Simulation summary

We ran MS0 on K2NiF4-type Ca2GeO4 (space group I4/mmm) and found that its volume of the unit cell is 164.5 Å³ and its number of atoms in the cell is 14.
When CaPbF4 (space group P4/mmm, tetragonal) is calculated with PBEsol, the volume of the unit cell (6 atoms) is 90.96 Å³ and the volume per atom is 15.16 Å³.
When GeTa2O6 (space group Pmn21, orthorhombic) is calculated with r2SCAN, the volume of the unit cell is 227.0 Å³ and the number of atoms in the cell is 18.
We ran HSE06 on Zn6SSeTe4 (space group Cm, monoclinic) and found that its volume of the unit cell (Z = 2) is 661.0 Å³.
We ran r2SCAN+rVV10 on CsSi (space group P42/nmc) and found that its volume of the unit cell is 607.4 Å³ and its number of formula units Z is 8.
We ran r2SCAN on CaLa2ThAs4 (space group P4/mmm, tetragonal) and found that its volume of the unit cell (Z = 1) is 228.0 Å³.
When Ta4ZnC2As (space group P-6m2) is calculated with r2SCAN, the volume of the unit cell (8 atoms) is 113.8 Å³.
We ran r2SCAN+rVV10 on HgBrF (space group P4/nmm, tetragonal) and found that its volume of the unit cell (Z = 2) is 116.6 Å³.
When Pt2LaZn (space group P4/mmm, tetragonal) is calculated with PBEsol, the volume of the unit cell (Z = 1) is 74.55 Å³.
We ran r2SCAN on Rb3Ag2AuCl6 (space group C2/m) and found that its volume of the unit cell is 1017 Å³ and its number of atoms in the cell is 24.
We ran r2SCAN+rVV10 on PdO2 (space group Pbcn, orthorhombic) and found that its volume of the unit cell is 258.2 Å³, its number of atoms in the cell is 24 and its volume per atom is 10.76 Å³.
When GeSnAs2 (space group R3m) is calculated with PET-OMat-S+D3(BJ) (machine-learned potential), the volume of the unit cell (hexagonal axes) is 353.8 Å³ and the number of atoms in the cell is 12.
We ran LDA on Mn3RhN (space group Pm-3m, cubic) (remark: doubtful: a missing or small moment may come from starting with too little spin, or none) and found that its volume of the unit cell (5 atoms) is 49.92 Å³.
We ran EAM (force field) on W6Ag (space group C2/m, monoclinic) and found that its volume of the unit cell (Z = 2) is 229.6 Å³.
When Nb5CrN6 (space group C2/m, monoclinic) is calculated with SevenNet-0 (machine-learned potential) (remark: not the ground state), the volume of the unit cell is 255.3 Å³ and the number of atoms in the cell is 24.
When MnInAlSe4 (space group I-4, tetragonal) is calculated with r2SCAN, the volume of the unit cell is 378.7 Å³ and the number of atoms in the cell is 14.